First-principles data

AlCa2Zn [P4/mmm] | r2SCAN | Ca 3d partial density of states at the Fermi level per eV per Ca atom: 0.33 | Zn 3d partial density of states at the Fermi level per eV per Zn atom: 0.005 | Al 3p partial density of states at the Fermi level per eV per Al atom: 0.58
Ag5SSe2 [Imm2] | r2SCAN | Ag 4d partial density of states at the Fermi level per eV per Ag atom: 0.23 | Se 4p partial density of states at the Fermi level per eV per Se atom: 0.94 | S 3p partial density of states at the Fermi level per eV per S atom: 0.76
GdNi5 [P6/mmm] | r2SCAN | Gd 5d partial density of states at the Fermi level per eV per Gd atom: 0.23 | Gd 4f partial density of states at the Fermi level per eV per Gd atom: 0.015 | Ni 3d partial density of states at the Fermi level per eV per Ni atom: 0.68
AuEu3 [Pnma] | r2SCAN | Eu 5d partial density of states at the Fermi level per eV per Eu atom: 0.89 | Eu 4f partial density of states at the Fermi level per eV per Eu atom: 0.28 | Au 5d partial density of states at the Fermi level per eV per Au atom: 0.058
BaMg2Sn2Sr [P-3m1] | r2SCAN | Ba 5d partial density of states at the Fermi level per eV per Ba atom: 0.18 | Sr 4d partial density of states at the Fermi level per eV per Sr atom: 0.11 | Sn 5s partial density of states at the Fermi level per eV per Sn atom: 0.004 | Sn 5p partial density of states at the Fermi level per eV per Sn atom: 0.098
La8P3Sb3 [C2] | r2SCAN+rVV10 | La 5d partial density of states at the Fermi level per eV per La atom: 1.16 | La 4f partial density of states at the Fermi level per eV per La atom: 0.11 | Sb 5s partial density of states at the Fermi level per eV per Sb atom: 0.008 | Sb 5p partial density of states at the Fermi level per eV per Sb atom: 0.14 | P 3p partial density of states at the Fermi level per eV per P atom: 0.12
BiHfPTi [P-3m1] | r2SCAN | Hf 5d partial density of states at the Fermi level per eV per Hf atom: 0.56 | Ti 3d partial density of states at the Fermi level per eV per Ti atom: 0.44 | Bi 6s partial density of states at the Fermi level per eV per Bi atom: 0.008 | Bi 6p partial density of states at the Fermi level per eV per Bi atom: 0.062 | P 3p partial density of states at the Fermi level per eV per P atom: 0.021
Ir12Mg2Si7 [P-6] | r2SCAN | Ir 5d partial density of states at the Fermi level per eV per Ir atom: 0.31 | Si 3p partial density of states at the Fermi level per eV per Si atom: 0.11
Be9HfMo2 [R-3m] | r2SCAN | Hf 5d partial density of states at the Fermi level per eV per Hf atom: 0.28 | Mo 4d partial density of states at the Fermi level per eV per Mo atom: 0.19
Al2B2Co5Si [P4/mbm] | r2SCAN | Co 3d partial density of states at the Fermi level per eV per Co atom: 0.44 | Al 3p partial density of states at the Fermi level per eV per Al atom: 0.11 | Si 3p partial density of states at the Fermi level per eV per Si atom: 0.15 | B 2p partial density of states at the Fermi level per eV per B atom: 0.12
Rh2IrGa4 [Cmmm] | r2SCAN | Rh 4d partial density of states at the Fermi level per eV per Rh atom: 0.52 | Ir 5d partial density of states at the Fermi level per eV per Ir atom: 0.40 | Ga 4s partial density of states at the Fermi level per eV per Ga atom: 0.032 | Ga 4p partial density of states at the Fermi level per eV per Ga atom: 0.23
InSi3Y4 [Pmm2] | r2SCAN | Y 4d partial density of states at the Fermi level per eV per Y atom: 0.80 | In 5s partial density of states at the Fermi level per eV per In atom: 0.010 | In 5p partial density of states at the Fermi level per eV per In atom: 0.28 | Si 3p partial density of states at the Fermi level per eV per Si atom: 0.15
La2NiHfS5 [Cmc21] | r2SCAN | La 5d partial density of states at the Fermi level per eV per La atom: 0.022 | La 4f partial density of states at the Fermi level per eV per La atom: 0.013 | Ni 3d partial density of states at the Fermi level per eV per Ni atom: 0.27 | Hf 5d partial density of states at the Fermi level per eV per Hf atom: 0.080 | S 3p partial density of states at the Fermi level per eV per S atom: 0.026
In2Ni21P6 [Fm-3m] | r2SCAN | Ni 3d partial density of states at the Fermi level per eV per Ni atom: 0.41 | In 5s partial density of states at the Fermi level per eV per In atom: 0.26 | In 5p partial density of states at the Fermi level per eV per In atom: 0.11 | P 3p partial density of states at the Fermi level per eV per P atom: 0.14
Ba3O9Ru2 [R-3c] | r2SCAN | Ba 5d partial density of states at the Fermi level per eV per Ba atom: 0.073 | Ru 4d partial density of states at the Fermi level per eV per Ru atom: 1.32 | O 2p partial density of states at the Fermi level per eV per O atom: 0.40
Eu2Ga3Ir [P6_3/mmc] | r2SCAN | Eu 5d partial density of states at the Fermi level per eV per Eu atom: 0.50 | Eu 4f partial density of states at the Fermi level per eV per Eu atom: 0.94 | Ir 5d partial density of states at the Fermi level per eV per Ir atom: 0.51 | Ga 4s partial density of states at the Fermi level per eV per Ga atom: 0.038 | Ga 4p partial density of states at the Fermi level per eV per Ga atom: 0.40
YPdPt2Si2 [P-3m1] | r2SCAN | Y 4d partial density of states at the Fermi level per eV per Y atom: 0.35 | Pd 4d partial density of states at the Fermi level per eV per Pd atom: 0.26 | Pt 5d partial density of states at the Fermi level per eV per Pt atom: 0.23 | Si 3p partial density of states at the Fermi level per eV per Si atom: 0.24
Ir7Ru5 [Cm] | r2SCAN | Ru 4d partial density of states at the Fermi level per eV per Ru atom: 1.01 | Ir 5d partial density of states at the Fermi level per eV per Ir atom: 0.78
AuRu3Sc4 [P4/mmm] | r2SCAN | Sc 3d partial density of states at the Fermi level per eV per Sc atom: 0.35 | Ru 4d partial density of states at the Fermi level per eV per Ru atom: 0.28 | Au 5d partial density of states at the Fermi level per eV per Au atom: 0.096
GeLa4P2S [P2/m] | r2SCAN+rVV10 | La 5d partial density of states at the Fermi level per eV per La atom: 0.14 | La 4f partial density of states at the Fermi level per eV per La atom: 0.025 | Ge 4s partial density of states at the Fermi level per eV per Ge atom: 0.001 | Ge 4p partial density of states at the Fermi level per eV per Ge atom: 0.33 | P 3p partial density of states at the Fermi level per eV per P atom: 0.065 | S 3p partial density of states at the Fermi level per eV per S atom: 0.010
Ag6MgSn2 [P4_2/mnm] | r2SCAN | Ag 4d partial density of states at the Fermi level per eV per Ag atom: 0.047 | Sn 5s partial density of states at the Fermi level per eV per Sn atom: 0.076 | Sn 5p partial density of states at the Fermi level per eV per Sn atom: 0.53
Ag2AlGaLa [P4/nmm] | r2SCAN | La 5d partial density of states at the Fermi level per eV per La atom: 1.15 | La 4f partial density of states at the Fermi level per eV per La atom: 0.092 | Ag 4d partial density of states at the Fermi level per eV per Ag atom: 0.087 | Ga 4s partial density of states at the Fermi level per eV per Ga atom: 0.044 | Ga 4p partial density of states at the Fermi level per eV per Ga atom: 0.46 | Al 3p partial density of states at the Fermi level per eV per Al atom: 0.75
As2CuLa2O2Zn [P-4m2] | r2SCAN | La 5d partial density of states at the Fermi level per eV per La atom: 0.068 | La 4f partial density of states at the Fermi level per eV per La atom: 0.029 | Cu 3d partial density of states at the Fermi level per eV per Cu atom: 0.34 | Zn 3d partial density of states at the Fermi level per eV per Zn atom: 0.024 | As 4s partial density of states at the Fermi level per eV per As atom: 0.008 | As 4p partial density of states at the Fermi level per eV per As atom: 0.67
CrIr2Ru6 [C2/m] | r2SCAN | Cr 3d partial density of states at the Fermi level per eV per Cr atom: 0.68 | Ru 4d partial density of states at the Fermi level per eV per Ru atom: 0.89 | Ir 5d partial density of states at the Fermi level per eV per Ir atom: 0.66
Ir2AgZn9 [P4/mmm] | r2SCAN | Ir 5d partial density of states at the Fermi level per eV per Ir atom: 0.47 | Ag 4d partial density of states at the Fermi level per eV per Ag atom: 0.028 | Zn 3d partial density of states at the Fermi level per eV per Zn atom: 0.008
Ni4CuSb [C2/m] | r2SCAN | Ni 3d partial density of states at the Fermi level per eV per Ni atom: 0.72 | Cu 3d partial density of states at the Fermi level per eV per Cu atom: 0.15 | Sb 5s partial density of states at the Fermi level per eV per Sb atom: 0.081 | Sb 5p partial density of states at the Fermi level per eV per Sb atom: 0.28
Ag4Zn4Ga [I4/mmm] | r2SCAN | Ag 4d partial density of states at the Fermi level per eV per Ag atom: 0.040 | Zn 3d partial density of states at the Fermi level per eV per Zn atom: 0.005 | Ga 4s partial density of states at the Fermi level per eV per Ga atom: 0.15 | Ga 4p partial density of states at the Fermi level per eV per Ga atom: 0.36
FeNb6Ru [I4/mmm] | r2SCAN | Nb 4d partial density of states at the Fermi level per eV per Nb atom: 0.58 | Fe 3d partial density of states at the Fermi level per eV per Fe atom: 0.52 | Ru 4d partial density of states at the Fermi level per eV per Ru atom: 0.37
BaCuS3Sr [Cmcm] | r2SCAN+rVV10 | Ba 5d partial density of states at the Fermi level per eV per Ba atom: 0.090 | Sr 4d partial density of states at the Fermi level per eV per Sr atom: 0.11 | Cu 3d partial density of states at the Fermi level per eV per Cu atom: 1.02 | S 3p partial density of states at the Fermi level per eV per S atom: 0.79
Fr3NaCd2F9 [P-3m1] | r2SCAN | Cd 4d partial density of states at the Fermi level per eV per Cd atom: 0.34 | F 2p partial density of states at the Fermi level per eV per F atom: 0.33
GeRuSiY2 [C2/m] | r2SCAN | Y 4d partial density of states at the Fermi level per eV per Y atom: 0.64 | Ru 4d partial density of states at the Fermi level per eV per Ru atom: 0.49 | Ge 4s partial density of states at the Fermi level per eV per Ge atom: 0.015 | Ge 4p partial density of states at the Fermi level per eV per Ge atom: 0.18 | Si 3p partial density of states at the Fermi level per eV per Si atom: 0.21
BInNi2Ru [P4/mmm] | r2SCAN | Ni 3d partial density of states at the Fermi level per eV per Ni atom: 0.27 | Ru 4d partial density of states at the Fermi level per eV per Ru atom: 0.36 | In 5s partial density of states at the Fermi level per eV per In atom: 0.002 | In 5p partial density of states at the Fermi level per eV per In atom: 0.049 | B 2p partial density of states at the Fermi level per eV per B atom: 0.041